Compound  Space group  Functional  Magnetic moment [μB per formula unit]
InAlHfS5  P-3m1  r2SCAN+rVV10  0.00